Simulation summary

an optimally tuned hybrid (PBE-based, with a spin-orbit correction) predicts that spinel MgSc2Te4 has a computed Eg,dir − Eg,fund (OT hybrid functional) of 0.00 eV.
an optimally tuned hybrid (PBE-based, with a spin-orbit correction) gives Ca2ZnN2 (space group #139) a computed Eg,dir − Eg,fund (OT hybrid functional) of 0.31 eV.
an optimally tuned hybrid (PBE-based, with a spin-orbit correction) gives Ca2AgInTe4 (space group #121) a computed Eg,dir − Eg,fund (OT hybrid functional) of 0.02 eV.
an optimally tuned hybrid (PBE-based, with a spin-orbit correction) predicts that AlTaO4 (space group #152) has a computed Eg,dir − Eg,fund (OT hybrid functional) of 0.00 eV.
an optimally tuned hybrid (PBE-based) predicts that NaAlO2 (space group #33) has a computed Eg,dir − Eg,fund (OT hybrid functional) of 0.06 eV, a tuned short-range Hartree–Fock exchange fraction of 37.2 % and a second central moment of the Wannier function used in the tuning procedure of 0.89 Å².
an optimally tuned hybrid (PBE-based, with a spin-orbit correction) predicts that LN-type ZnSnO3 has a computed Eg,dir − Eg,fund (OT hybrid functional) of 0.00 eV.